Simulation summary

rutile TiO2 (space group P42/mnm) by DFT-r2SCAN => conventional cell volume (6 atoms) 62.40 Å³
hcp Cu (space group P63/mmc) by DFT-PBEsol => unit cell volume (2 atoms) 22.93 Å³
W3Te3Se (space group R-3) by r²SCAN+rVV10 => unit cell volume (hexagonal axes) 1046 Å³, number of formula units Z 6, volume per atom 24.90 Å³
gallium(II) oxide (GaO) (space group F-43m) by PBEsol+D3 => volume of the conventional unit cell 108.1 Å³, number of formula units Z 4
Ga3AlP2Sb2 (space group Cmm2) by rVV10+SOC => cell volume V 408.0 Å³, number of formula units Z 2, volume per atom 25.50 Å³
AcGeO2N (space group P21) by DFT-HSE06 => unit cell volume (10 atoms) 159.4 Å³
InGa3N2As2 (space group R3m) by SevenNet-0 (machine-learned potential) => unit cell volume (hexagonal axes, 24 atoms) 449.2 Å³
NbVN2 (space group Imm2) by DFT-PBE => cell volume V 78.84 Å³, number of atoms in the cell 8
MgZn3Hg2Te6 (space group C2) by DFT-r2SCAN => cell volume V 757.6 Å³, number of formula units Z 2
cadmoselite (cadmium(II) selenide) by DFT-PBEsol => cell volume (4 atoms) 112.5 Å³
CaNb2Pt2 (space group I4/mmm) by rVV10 => cell volume V 213.5 Å³, number of formula units Z 2
CoAm2(SO4)2(TeO3)2 (space group P-1) by r²SCAN+U => unit cell volume 302.8 Å³, number of atoms in the cell 21
tetragonal rutile vanadium(IV) oxide by PET-OMat-S (machine-learned potential) (remark: doubtful: it relaxed to a cell whose proportions differ from the given one's by over 8%) => volume of the unit cell (6 atoms) 61.82 Å³
Ba2MnNbO6 (space group I4/mmm) by r²SCAN+U => cell volume 269.2 Å³, number of formula units Z 2
InAg2Sb (space group R-3m) by DFT-PBEsol => conventional cell volume (hexagonal axes, 12 atoms) 256.8 Å³, volume per atom 21.40 Å³
LaNbO4 (space group I41/a) by MACE-MPA-0 (machine-learned potential) => cell volume 348.6 Å³, number of atoms in the cell 24
Sr2HfPbO6 (space group I4/m) by SevenNet-l3i5 (machine-learned potential) => unit-cell volume 291.4 Å³, number of atoms in the cell 20, volume per atom 14.57 Å³
AlInN2 (space group Pmc21) by DFT-PBEsol => conventional cell volume 102.0 Å³, number of formula units Z 2, volume per atom 12.75 Å³
Al2In2N2PAs (space group Pmm2) by DFT-PBEsol => unit cell volume (8 atoms) 141.0 Å³, volume per atom 17.63 Å³
Pr3CoO6 (space group Cmc21) by r²SCAN+U => unit cell volume 614.8 Å³, number of atoms in the cell 40
Ti3Ag3Ni2 (space group R-3m) by SevenNet-l3i5 (machine-learned potential) => cell volume V (hexagonal axes) 378.3 Å³, number of atoms in the cell 24, volume per atom 15.76 Å³
CsLiHgF6 (space group P312) by PET-MAD-S 1.6 (machine-learned potential) => unit cell volume 167.5 Å³, number of formula units Z 1, volume per atom 18.61 Å³
Pt2AgIn4 (space group R-3m) by MACE-MPA-0 (machine-learned potential) => unit cell volume (hexagonal axes, 21 atoms) 482.0 Å³
SnSi5 (space group P2/m) by MACE-MPA-0 (machine-learned potential) => volume of the conventional unit cell 271.9 Å³, number of formula units Z 2, volume per atom 22.66 Å³